Computed values

Formula	Symmetry	Method	Result
Pt5NiGe2Si2	Cm	DFT (LDA)	unit cell volume 291.8 Å³; number of formula units Z 2
ordered Zr0.5Ti0.5I4	#3	PBE+D3(BJ)	unit cell volume (10 atoms) 381.2 Å³
Sr2CuZnN	P4/mmm	MACE-MPA-0 (machine-learned potential)	volume of the unit cell 112.3 Å³; number of atoms in the cell 5
KNa2SbO4	#121	DFT (r2SCAN)	cell volume V (Z = 2) 258.7 Å³
ZnHfN2	R-3m	revTPSS	conventional cell volume (hexagonal axes, Z = 3) 132.4 Å³
chalcopyrite magnesium germanium arsenide	-	DFT-PBEsol	unit cell volume (16 atoms) 394.8 Å³
Ti2MoIrSi4	#6	DFT-PBE	cell volume V (8 atoms) 115.6 Å³
Ba2Au2SnAs	#187	DFT-PBEsol	unit-cell volume 172.5 Å³; number of formula units Z 1
Na3CrO4	I-42m	r2SCAN+U	unit cell volume (Z = 2) 217.1 Å³; volume per atom 13.57 Å³
CsLi3Ni10Te2O18	C2/m	r2SCAN+U	conventional cell volume 790.2 Å³; number of formula units Z 2
CuIn2SnBi	#156	DFT (r2SCAN)	cell volume 128.4 Å³; number of atoms in the cell 5
AgO	C2	DFT (r2SCAN)	cell volume (Z = 10) 266.2 Å³
Sb4AlN3As2	Cm	PET-OMAD-S (machine-learned potential)	cell volume V (20 atoms) 409.5 Å³
orthorhombic tridymite (silica)	#20	PET-OMat-S (machine-learned potential)	cell volume 374.9 Å³; number of formula units Z 8
CaCl2	P42/mnm	hybrid DFT (HSE06)	volume of the conventional unit cell (6 atoms) 173.3 Å³
Cs2AuF	#63	PET-MAD-S 1.6 (machine-learned potential)	unit-cell volume (Z = 4) 547.2 Å³; volume per atom 34.20 Å³
HfTiBS	#186	DFT (r2SCAN)	unit-cell volume 116.8 Å³; number of formula units Z 2
Ga4VO8	#12	r2SCAN+U	cell volume (26 atoms) 286.0 Å³; volume per atom 11.00 Å³
1T-MnO2	P-3m1	rVV10	cell volume V 32.10 Å³; number of atoms in the cell 3; volume per atom 10.70 Å³
Ba2YMoO6	I4/mmm	r2SCAN+U	unit cell volume 298.2 Å³; number of atoms in the cell 20
Pd2AuHg	#225	DFT (r2SCAN)	unit cell volume (16 atoms) 271.6 Å³
Zr2PtNiSi2	#160	DFT (r2SCAN)	volume of the conventional unit cell (hexagonal axes) 317.3 Å³; number of atoms in the cell 18
KCuCl2	I-42d	DFT (r2SCAN)	unit cell volume (Z = 4) 383.6 Å³; volume per atom 23.98 Å³
ordered Mo0.5W0.5V2	#216	OFR2	volume of the unit cell 335.0 Å³; number of atoms in the cell 24
Y2TiFe6Os3B6	#166	DFT (r2SCAN)	unit-cell volume (hexagonal axes) 1271 Å³; number of atoms in the cell 108
Hf5Ir3B	#193	DFT-PBEsol	cell volume V (18 atoms) 303.7 Å³
hexagonal sodium phosphide	#194	r2SCAN+rVV10	cell volume V (Z = 2) 180.5 Å³; volume per atom 22.56 Å³
KYF2I2	#160	PET-MAD-S 1.6+D3(BJ) (machine-learned potential)	cell volume (hexagonal axes) 482.7 Å³; number of formula units Z 3; volume per atom 26.82 Å³
Nb9Fe4Ge	#140	DFT-PBE	unit cell volume (56 atoms) 895.4 Å³
Zr2CoPd3Ge3	#38	PET-OMat-S (machine-learned potential)	volume of the unit cell 295.9 Å³; number of formula units Z 2
Cr2In2C	#164	DFT (r2SCAN)	cell volume 77.25 Å³; number of formula units Z 1; volume per atom 15.45 Å³
Rh2CuGa	#225	DFT (LDA)	unit cell volume (Z = 4) 201.7 Å³